Simulation summary

r2SCAN+rVV10 gives triclinic RbLi2RuCl8 [P-1] a magnetic moment of 0.00 μ_B/atom.
r2SCAN+U+rVV10 predicts that trigonal CsNiRhBr6 [P312] has a magnetic moment of 0.22 μ_B/atom.